Calculated properties

When Rb$_3$HIBr in C2/m, No. 12 is calculated with r²SCAN+rVV10, the mean Bader basin volume (Rb) is 30.6 Å³, the mean Bader basin volume (H) is 24.0 Å³, the mean Bader basin volume (I) is 62.0 Å³ and the mean Bader basin volume (Br) is 48.8 Å³.
We ran r²SCAN on Ca3Pd in Cmcm and found that its mean Bader basin volume (Ca) is 23.7 Å³ and its mean Bader basin volume (Pd) is 55.7 Å³.
When YCuP in P-6m2 is calculated with r²SCAN, the mean Bader basin volume (Y) is 15.1 Å³, the mean Bader basin volume (Cu) is 15.8 Å³ and the mean Bader basin volume (P) is 21.8 Å³.
We ran r²SCAN+U on Fe3(PO4)2(OH)3 in Pbcn and found that its mean Bader basin volume (Fe) is 7.8 Å³, its mean Bader basin volume (H) is 1.8 Å³, its mean Bader basin volume (P) is 2.8 Å³ and its mean Bader basin volume (O) is 13.9 Å³.
When Mn$_4$FeCo$_{10}$Ge$_5$ in R$\bar{3}$m, No. 166 is calculated with r²SCAN, the mean Bader basin volume (Mn) is 10.0 Å³, the mean Bader basin volume (Fe) is 10.2 Å³, the mean Bader basin volume (Co) is 11.4 Å³ and the mean Bader basin volume (Ge) is 13.2 Å³.
When Zr$_2$At$_3$Cl$_3$ in Amm2, No. 38 is calculated with r²SCAN+rVV10, the mean Bader basin volume (Zr) is 14.6 Å³, the mean Bader basin volume (At) is 51.3 Å³ and the mean Bader basin volume (Cl) is 32.7 Å³.
When Ti$_3$TaSn$_2$ in Cmmm, No. 65 is calculated with r²SCAN, the mean Bader basin volume (Ti) is 12.4 Å³, the mean Bader basin volume (Ta) is 21.9 Å³ and the mean Bader basin volume (Sn) is 25.3 Å³.
We ran r²SCAN+rVV10 on Cs4KI5 in I4/mmm and found that its mean Bader basin volume (Cs) is 41.8 Å³, its mean Bader basin volume (K) is 26.1 Å³ and its mean Bader basin volume (I) is 64.7 Å³.
We ran r²SCAN on Zr3RuN in Cmcm and found that its mean Bader basin volume (Zr) is 14.8 Å³, its mean Bader basin volume (Ru) is 26.9 Å³ and its mean Bader basin volume (N) is 12.6 Å³.
When 3R-AgRhO$_2$ is calculated with r²SCAN, the mean Bader basin volume (Ag) is 18.9 Å³, the mean Bader basin volume (Rh) is 11.8 Å³ and the mean Bader basin volume (O) is 10.1 Å³.
We ran r²SCAN+rVV10 on Cs3Sr2UTe6 in C2/m and found that its mean Bader basin volume (Cs) is 41.2 Å³, its mean Bader basin volume (Sr) is 21.0 Å³, its mean Bader basin volume (U) is 22.3 Å³ and its mean Bader basin volume (Te) is 52.9 Å³.
We ran r²SCAN on BiRuSbO$_6$ in P$\bar{3}$1c, No. 163 and found that its mean Bader basin volume (Bi) is 18.0 Å³, its mean Bader basin volume (Ru) is 10.9 Å³, its mean Bader basin volume (Sb) is 9.2 Å³ and its mean Bader basin volume (O) is 13.5 Å³.
When Sr$_2$Rh$_3$AuBi$_4$ in P$\bar{4}$m2, No. 115 is calculated with r²SCAN+rVV10, the mean Bader basin volume (Sr) is 20.1 Å³, the mean Bader basin volume (Rh) is 23.8 Å³, the mean Bader basin volume (Au) is 26.0 Å³ and the mean Bader basin volume (Bi) is 27.2 Å³.
When Co$_2$Pd in P$\bar{3}$m1, No. 164 is calculated with r²SCAN, the mean Bader basin volume (Co) is 11.2 Å³ and the mean Bader basin volume (Pd) is 14.4 Å³.
We ran r²SCAN+rVV10 on BaSr2SnS4 in Imma and found that its mean Bader basin volume (Ba) is 25.9 Å³, its mean Bader basin volume (Sr) is 19.0 Å³, its mean Bader basin volume (Sn) is 25.0 Å³ and its mean Bader basin volume (S) is 33.8 Å³.
We ran r²SCAN on Au$_4$SnSb$_3$ in Imm2, No. 44 and found that its mean Bader basin volume (Au) is 22.8 Å³, its mean Bader basin volume (Sn) is 22.2 Å³ and its mean Bader basin volume (Sb) is 25.2 Å³.